We ran r²SCAN on hexagonal Hf3Pd2ZnAl3 (P-62m, #189) and found that its E_hull is 90 meV atom⁻¹, its cohesive energy of the solid is 4.96 eV atom⁻¹, its N(E_F) is 0.44 per eV per atom, its bare Sommerfeld coefficient is 9.27 mJ/(mol K²), its density is 9.55 g cm⁻³ and its formation energy per atom including spin-orbit coupling is -0.571 eV atom⁻¹.

When rhombohedral Na3Np3PuS8 (R-3m, #166) is calculated with r²SCAN, the E_hull is 29 meV atom⁻¹, the cohesive energy of the solid is 4.79 eV atom⁻¹, the N(E_F) is 0.46 per eV per atom, the bare Sommerfeld coefficient is 16.4 mJ/(mol K²), the density is 5.60 g cm⁻³ and the formation energy per atom including spin-orbit coupling is -1.864 eV atom⁻¹.

When tetragonal In2Al3As5 (I-4m2, #119) is calculated with r²SCAN, the min. optical phonon freq. at Γ (imag. as negative) is 52.18 cm^-1, the directionally averaged linear coefficient of thermal expansion (CTE) at room temperature is 4.269 ppm/K, the Grüneisen coefficient at a temperature of 300 K is 0.580, the isobaric heat capacity C_p at room temperature is 227.7 J/(mol K) and the absolute entropy at 298.15 K is 318.8 J/(mol K).

We ran r2SCAN+rVV10 on rhombohedral MgCdTe2 (R3m, #160) and found that its constant-volume heat capacity at 50 K is 45.2 J/(mol K), its constant-volume heat capacity at 100 K is 72.8 J/(mol K), its constant-volume heat capacity at 200 K is 90.8 J/(mol K), its constant-volume heat capacity at 298 K is 95.6 J/(mol K), its constant-volume heat capacity at 600 K is 98.8 J/(mol K) and its constant-volume heat capacity at 1000 K is 99.2 J/(mol K).

We ran PBEsol+DMFT on Mn2Ga3 (P-3m1) (-2.4% biaxial strain in the (0001) plane) and found that its Sommerfeld coefficient is 91.50 mJ/(mol K²).

When RbCu3Se2 (P-3m1) is calculated with r2SCAN+rVV10, the constant-volume heat capacity at 50 K is 71.4 J/(mol K), the constant-volume heat capacity at 100 K is 111.0 J/(mol K), the constant-volume heat capacity at 200 K is 136.2 J/(mol K), the constant-volume heat capacity at 298 K is 142.8 J/(mol K), the constant-volume heat capacity at 600 K is 148.2 J/(mol K) and the constant-volume heat capacity at 1000 K is 148.8 J/(mol K).

When monoclinic RuCo2Ni2 (C2/m, #12) is calculated with PBEsol+DMFT, the Sommerfeld coefficient is 52.70 mJ/(mol K²).

We ran PBEsol+DMFT on tetragonal PtCo3Al4 (P4/mmm, #123) and found that its Sommerfeld coefficient is 7.184 mJ/(mol K²).

When monoclinic Rb3Np2ZrSe6 (C2/m, #12) is calculated with r2SCAN+rVV10, the E_hull is 30 meV atom⁻¹, the cohesive energy of the solid is 4.57 eV atom⁻¹, the N(E_F) is 0.25 per eV per atom, the bare Sommerfeld coefficient is 7.1 mJ/(mol K²), the density is 5.93 g cm⁻³ and the formation energy per atom including spin-orbit coupling is -1.661 eV atom⁻¹.

When rhombohedral NaAm3I8 (R-3m, #166) is calculated with r2SCAN+rVV10, the E_hull is 0.0 meV atom⁻¹, the cohesive energy of the solid is 3.27 eV atom⁻¹, the N(E_F) is 0.79 per eV per atom, the bare Sommerfeld coefficient is 22.2 mJ/(mol K²), the density is 5.86 g cm⁻³ and the formation energy per atom including spin-orbit coupling is -1.517 eV atom⁻¹.

In experiments on VNi2Al (Fm-3m), the Sommerfeld coefficient is 14.168 mJ/(mol K²) (Heusler). When cubic VNi2Al (Fm-3m, #225) is calculated with PBEsol+DMFT, the Sommerfeld coefficient is 11.348 mJ/(mol K²).

When triclinic BaIn(BF4)F2 (P1, #1) is calculated with r2SCAN+rVV10, the lattice vibrational entropy at 50 K is 45.0 J/(mol K), the lattice vibrational entropy at 100 K is 106.2 J/(mol K), the lattice vibrational entropy at 200 K is 199.8 J/(mol K), the lattice vibrational entropy at 298 K is 266.4 J/(mol K), the lattice vibrational entropy at 600 K is 402.3 J/(mol K) and the lattice vibrational entropy at 1000 K is 510.3 J/(mol K).

We ran r²SCAN on rhombohedral MgNi4Ga3 (R-3m, #166) and found that its E_hull is 24 meV atom⁻¹, its cohesive energy of the solid is 3.96 eV atom⁻¹, its N(E_F) is 0.41 per eV per atom, its bare Sommerfeld coefficient is 7.68 mJ/(mol K²) and its density is 7.93 g cm⁻³.

We ran r²SCAN on orthorhombic V12NiSn3 (Pmmm, #47) and found that its E_hull is 57 meV atom⁻¹, its cohesive energy of the solid is 4.50 eV atom⁻¹, its N(E_F) is 0.91 per eV per atom, its bare Sommerfeld coefficient is 34.4 mJ/(mol K²), its density is 7.15 g cm⁻³ and its formation energy per atom including spin-orbit coupling is -0.096 eV atom⁻¹.

We ran r²SCAN on orthorhombic YScIn2 (Pmmm, #47) and found that its E_hull is 15 meV atom⁻¹, its cohesive energy of the solid is 3.81 eV atom⁻¹, its N(E_F) is 0.55 per eV per atom, its bare Sommerfeld coefficient is 5.20 mJ/(mol K²) and its density is 6.20 g cm⁻³.

When Y2VIr4Ge3 (P-4m2) is calculated with r²SCAN, the E_hull is 56 meV atom⁻¹, the cohesive energy of the solid is 6.14 eV atom⁻¹, the N(E_F) is 0.54 per eV per atom, the bare Sommerfeld coefficient is 12.7 mJ/(mol K²), the density is 11.45 g cm⁻³ and the formation energy per atom including spin-orbit coupling is -0.821 eV atom⁻¹.

When La4PdPt2 (C2/m) is calculated with r²SCAN, the E_hull is 59 meV atom⁻¹, the cohesive energy of the solid is 5.40 eV atom⁻¹, the N(E_F) is 0.62 per eV per atom, the bare Sommerfeld coefficient is 10.29 mJ/(mol K²), the density is 8.30 g cm⁻³ and the formation energy per atom including spin-orbit coupling is -0.924 eV atom⁻¹.

When tetragonal La2Pt4InSn3 (P-4m2, #115) is calculated with r²SCAN, the E_hull is 5 meV atom⁻¹, the cohesive energy of the solid is 5.25 eV atom⁻¹, the N(E_F) is 0.52 per eV per atom, the bare Sommerfeld coefficient is 12.2 mJ/(mol K²), the density is 11.17 g cm⁻³ and the formation energy per atom including spin-orbit coupling is -0.947 eV atom⁻¹.

We ran PBEsol+DMFT on tetragonal CoCu2Al2 (I4/mmm, #139) and found that its Sommerfeld coefficient is 46.995 mJ/(mol K²).

When hexagonal Hf3Zr3CoBi2 (P-62m, #189) (under biaxial strain of -0.5% in the (0001) plane) is calculated with PBEsol+DMFT, the Sommerfeld coefficient is 17.289 mJ/(mol K²).

We ran r²SCAN on hexagonal Ca2AuZn2P3 (P63/mmc, #194) and found that its E_hull is 23 meV atom⁻¹, its cohesive energy of the solid is 3.47 eV atom⁻¹, its N(E_F) is 0.06 per eV per atom, its bare Sommerfeld coefficient is 1.20 mJ/(mol K²), its density is 5.22 g cm⁻³ and its formation energy per atom including spin-orbit coupling is -0.894 eV atom⁻¹.

We ran r²SCAN on tetragonal Ag4ZnAl3 (I4/mmm, #139) and found that its E_hull is 57 meV atom⁻¹, its cohesive energy of the solid is 2.96 eV atom⁻¹, its N(E_F) is 0.29 per eV per atom, its bare Sommerfeld coefficient is 5.44 mJ/(mol K²) and its density is 7.43 g cm⁻³.

In the lab, TiNi3 (P63/mmc) shows a heat capacity of 93.5 J/(mol K) (298 K). We ran r2SCAN, harmonic, at constant volume on L12 TiNi3 (Pm-3m, #221) (element: Ni) and found that its r²SCAN-calculated harmonic lattice heat capacity C_v at 298 K is 91.2 J/(mol K).

We ran PBEsol+DMFT on a sheet of Ti2SbTe2 (R-3m) (1 layer) and found that its Sommerfeld coefficient is 9.280 mJ/(mol K²).